Calculated properties

Within GGA-PBE, ScHfSi (Fmmm, orthorhombic) is found to have an energy of formation of -0.62 eV/atom. Within r2SCAN+rVV10, Na2UO4 (Cmmm) is found to have a density of 5.23 g/cm³, an energy above competing phases of 70 meV/atom and a cohesive energy of 5.57 eV/atom. Experimentally, it has a density of 5.71 g/cm³ (orthorhombic).